Simulation summary

Calculations on Cs2SnPbCl6 (space group P4/mmm) with MACE-MPA-0 (machine-learned potential) yield a unit cell volume (Z = 1) of 369.0 Å³. With PBE, we obtain for GePb2S3 (space group P-3m1) a unit-cell volume of 147.4 Å³, a number of atoms in the cell of 6 and a volume per atom of 24.56 Å³. With HSE06, we obtain for Sr2IrRhZn4 (space group Amm2) a unit cell volume of 348.1 Å³ and a number of formula units Z of 2. With HSE06, we obtain for Mo3W3Si2 (space group R32) a volume of the unit cell (hexagonal axes) of 348.9 Å³, a number of formula units Z of 3 and a volume per atom of 14.54 Å³. Calculations on CN3Ti3W (space group P4/mmm) with mBEEF yield a conventional cell volume of 77.16 Å³ and a number of formula units Z of 1. Calculations on B3Ca2LiMg2N6 (space group Fmmm) with PET-OMat-S (machine-learned potential) yield a volume of the conventional unit cell of 645.0 Å³, a number of atoms in the cell of 56 and a volume per atom of 11.52 Å³. Calculations on Th3Si2 (space group P4/mbm) with vdW-DF3-opt2 yield a unit cell volume of 252.4 Å³ and a number of atoms in the cell of 10. Calculations on AgCdNaS2Se2Si (space group P1) with PET-MAD-S 1.6 (machine-learned potential) yield a unit cell volume of 196.5 Å³ and a number of formula units Z of 1. Calculations on Ca2Ga3Al (space group Cm) with PBEsol yield a unit cell volume of 249.7 Å³ and a number of atoms in the cell of 12. Calculations on AlInTe3 (space group R-3) with WC yield a unit-cell volume (hexagonal axes, Z = 6) of 891.8 Å³ and a volume per atom of 29.73 Å³. Calculations on Na5Ca3Pd (space group P-62m) with r2SCAN yield a unit cell volume (Z = 1) of 317.4 Å³. With PBEsol, we obtain for LiS2Y (space group R-3m) a volume of the conventional unit cell (hexagonal axes, Z = 3) of 235.2 Å³.